Computed values

alpha-SnS (Pnma)
functional: derived from G₀W₀@r2SCAN
theoretical mismatch between the G0W0 gap and 2.3 eV: 1.03 eV

α-dilithium oxide, under +1.5% shear between [001] and [110]
functional: rigid-ion Morse (force field)
energy relative to the unstrained cell: 0.390 meV/atom
shear stress: 1.010 GPa

monoclinic NiCo2Se4 (C2/m), double counting: fixed, kelvin: 600
functional: PBEsol+DMFT at 600 K with a fixed double counting, paramagnetic
paramagnet's gap by DMFT: 0.0 eV
mass enhancement by DMFT: 1.5
electronic heat capacity coefficient γ by DMFT, per formula unit: 16.2 mJ/(mol K²)
paramagnet's largest lasting local moment along one axis by DMFT: 0.3 μB
largest instantaneous local moment along one axis by DMFT: 1.37 μB

FeOCl (Pmmn), sheet, 2 layers
functional: optB88-vdW
remark: not the ground state
cleavage energy: 0.31 J/m2

K2CuNbS4 (No. 70)
functional: HSE06
theoretical band gap: 3.01 eV

antifluorite Na2S (Fm-3m), +3% biaxial strain in the (110) plane
functional: PBEsol
bulk modulus: 25 GPa
lab value: unstrained Na2S (antifluorite, Fm-3m): bulk modulus = 49.4 GPa (isothermal, literature value used as model input)

LiMn2CuAs2 (No. 93)
functional: r2SCAN
formation energy: -0.43 eV/atom

pyrite-type zinc disulfide
functional: r2SCAN
density: 4.09 g/cm³
energy above competing phases: 145 meV/atom
cohesive energy: 2.97 eV/atom

Ti2TaC3 (Immm)
functional: r2SCAN
phonon-limited resistivity at 300 K along the best direction in r2SCAN: 14.42 μΩ cm
ratio of the highest to the lowest resistivity by direction in r2SCAN: 1.11
phonon-limited resistivity at 77 K by Ziman's formula in r2SCAN: 1.08 μΩ cm
rise of the phonon-limited resistivity with temperature at 300 K in r2SCAN: 0.488 % per K
Drude lifetime of the electrons at 300 K: 10.2 fs
plasma energy in r2SCAN: 5.66 eV

CaPtBe (101) (No. 109)
functional: r2SCAN+rVV10
surface energy: 1.25 J/m2

Rh5Zn2Ga37 (No. 89), wavelength: 633, thickness: 10
functional: r2SCAN
least plasma energy over polarisations: 3.01 eV
ratio of the second-greatest to the greatest of the three principal plasma energies: 1
reflectance at 633 nm: 70 %
plasmonic quality −ε1/ε2 at 633 nm: 0.43
lightness L*: 87
redness a*: 0.00

CaFe2O4 (monocalcium ferrite) (No. 65)
functional: r2SCAN+U
density: 4.32 g/cm³
energy above competing phases: 117 meV/atom
lab value: CaFe2O4 (Pnma): density = 4.68 g/cm³